First-principles data

YScO3 [Imma], at 5 GPa
functional: GGA-PBEsol
wavenumber of the lowest-lying optical phonon at the Brillouin zone centre (negative if imaginary): -114.0 cm^-1
relative permittivity ε_r (electronic contribution, averaged over directions): 4.781
n_∞ (orientational average): 2.187

Ni8B2As [C2/m]
functional: r²SCAN
lightness in the CIE L*a*b* color space: 81
a* value: 1
b*: 5
C* (CIELAB color): 5

Ba4Pd3 [R-3m]
functional: r²SCAN
average interband contribution to Im(ε) in the 800–2500 nm range: 21

zincblende CuF
functional: GGA-PBEsol
formation energy from the elements: -0.7 eV atom⁻¹

V2WCr2 [R-3m]
functional: GGA-PBEsol
mean density of states in a window of roughly ±0.2 eV centred on E_F: 0.591 states/eV per atom
shear modulus (VRH average): 94.12 GPa
Hill Young's modulus E_H: 251.1 GPa
elastic stiffness constant C11: 372.4 GPa
elastic stiffness constant C12: 177.7 GPa
elastic stiffness constant C13: 207.2 GPa

C10H8AgClN2 [C2/c], electrons
functional: HSE06 + SOC
remark: The electrons are so heavy that they may hop rather than move in bands, which the calculation assumes
Seebeck coefficient (1e+18 cm⁻³ doping, 900 K): -794 μV/K
Seebeck coefficient (1e+19 cm⁻³ doping, 900 K): -596 μV/K
Seebeck coefficient (1e+20 cm⁻³ doping, 900 K): -397 μV/K
Seebeck coefficient (1e+21 cm⁻³ doping, 900 K): -193 μV/K

BiCuW2O8 [P-1]
functional: HSE06 + SOC
σ/τ (undoped, 900 K): 0.00017 ×10¹⁸ per Ω m s

RaCe2EuO6 [Pmc21]
functional: r²SCAN
modulus of the Ce atomic spin moment with SO coupling: 0.16 Bohr magnetons
modulus of the Eu atomic spin moment with SO coupling: 6.46 Bohr magnetons
net μ_spin (SOC): 6.95 μB per formula unit

Pb2CdO2Br2 [C2/m], at 300 K
functional: r2SCAN+rVV10
κ_L,a: 2.5 W/mK
b-direction phonon thermal conductivity k_ph: 3.1 W/mK
κ_L,c: 1.5 W/mK

HfV2N3 [P-6m2]
functional: GGA-PBEsol
cell volume per atom: 9 Å^3/atom

Sr3GeO [Pnma], electrons
functional: HSE06 + SOC
Seebeck coefficient (1e+18 cm⁻³ doping, 300 K): -349 μV/K
Seebeck coefficient (1e+19 cm⁻³ doping, 300 K): -181 μV/K
Seebeck coefficient (1e+20 cm⁻³ doping, 300 K): -74 μV/K

Ca2PtSn2 [C2/m]
functional: r²SCAN
ε_2 at 3 eV excluding the intraband (Drude) term: 11
ε_2 at 5 eV excluding the intraband (Drude) term: 7.0

Sc3Ag4 [I4/mmm], (001) surface, ending in Sc over Ag, Ag, Sc and Ag
functional: r²SCAN
direction-averaged surface stress (tensile positive): 1.1 N/m

Ba3WO6 [R-3], electrons
functional: HSE06 + SOC
Seebeck coefficient (1e+18 cm⁻³ doping, 300 K): -603 μV/K
Seebeck coefficient (1e+19 cm⁻³ doping, 300 K): -406 μV/K
Seebeck coefficient (1e+20 cm⁻³ doping, 300 K): -215 μV/K
Seebeck coefficient (1e+21 cm⁻³ doping, 300 K): -58 μV/K

Mg3As2 [Ia-3]
functional: HSE06
electronic dielectric constant: 7.20
n: 2.68
n_max − n_min: 0.000
below-bandgap Fresnel reflectance: 0.209
electronic dipole polarizability: 19.0 Å³ per formula unit

Mn16SnGe [C2/m], +3.6% uniaxial strain along [010]
functional: r²SCAN
maximum first-shell Ge–neighbour separation r_max: 2.652 Å
average strain perpendicular to the loading direction: -1.167 %

orthopyroxene MgGeO3, oxygen self-interstitial (O_i)
functional: r2SCAN with HSE06 band edges
no. of unpaired e⁻ (charge +1): 1
no. of unpaired e⁻ (charge 0): 0.00
no. of unpaired e⁻ (charge -1): 1
no. of unpaired e⁻ (charge -2): 0.00

MnAmSbO6 [P-31c]
functional: r2SCAN+U shifted to the HSE06 gap
ordinary index n_o at 589 nm (E ⊥ c): 2.48
refractive index for 589 nm light polarised parallel to the c-axis: 2.53

Ca4MgIn5 [P4/mmm]
functional: r²SCAN
shear modulus G: 18.9 GPa
E: 48.8 GPa
ν: 0.29
mass density: 4.66 g/cm3
bulk modulus B: 39.0 GPa
elastic anisotropy index Aᵁ: 4.1

Ni2AgSi4 [R-3m]
functional: r²SCAN
cell volume per atom: 14 Å^3/atom

Zn2Ta2VO8 [C2/c]
functional: r2SCAN+U
hole effective mass along the b axis: 4.2 m₀

CaBiO3 [P21/c]
functional: r²SCAN
elastic tensor component C44: 56.2 GPa
elastic tensor component C55: 42.0 GPa
elastic tensor component C66: 63.2 GPa
elastic tensor component C15: -5.3 GPa
elastic tensor component C25: -16.2 GPa
elastic tensor component C35: 15.3 GPa

MoAl8 [I4/mmm]
functional: LDA+SOC
cell volume per atom: 15 Å^3/atom

ZnGa2S4 [P-42m]
functional: GGA-PBEsol
wavenumber of the lowest-lying optical phonon at the Brillouin zone centre (negative if imaginary): 94.31 cm^-1

KCr5Te6Se2 [C2/m]
functional: r2SCAN+rVV10
magnetic moment at the Se site: -0.15 Bohr magnetons

Sr3GeS4 [Pmn21], electrons
functional: HSE06 + SOC
Seebeck coefficient (1e+18 cm⁻³ doping, 900 K): -627 μV/K
Seebeck coefficient (1e+19 cm⁻³ doping, 900 K): -429 μV/K
Seebeck coefficient (1e+20 cm⁻³ doping, 900 K): -239 μV/K
Seebeck coefficient (1e+21 cm⁻³ doping, 900 K): -107 μV/K

rhombohedral NaAsF6 [R-3], (10-14) surface, ending in F over F
functional: r²SCAN
occupied surface-state energy referenced to the valence band top: 0.67 eV
direction-averaged surface stress (tensile positive): 0.2 N/m

TiSi4C5 [Imm2]
functional: PET-OMat-S (machine-learned potential)
wavenumber of the lowest-lying optical phonon at the Brillouin zone centre (negative if imaginary): 170.3 cm^-1
lattice thermal conductivity at 300 K, averaged over x, y and z: 103.4 W/mK
isotropic average of the lattice thermal conductivity tensor at 300 K in the absence of isotopic disorder: 113.4 W/mK

AlNb2B6 [P6/mmm]
functional: GGA-PBEsol
formation energy from the elements: -0.5 eV atom⁻¹

Y3Ga12Al [P4/mmm]
functional: r²SCAN
number of electrons in occupied 3p states per Al atom: 1.8
normalized first moment of the occupied Al 3p projected density of states about E_F: -5.47 eV

CaLa3Ag2 [Pmc21]
functional: r²SCAN
Drude plasma frequency: 1.86 eV
root mean square (RMS) electron velocity on the Fermi surface: 1.97 ×10⁵ m/s
ρλ: 30.4 ×10⁻¹⁶ Ω m²
ħω_p,min: 1.55 eV
ħω_p (max): 2.21 eV
ρ × λ (best axis): 22.7 ×10⁻¹⁶ Ω m²

Cu5Mn2(PO4)4(OH)2 [P-1]
functional: r2SCAN+U
energy separation to the next valence band of the same spin: 0.04 eV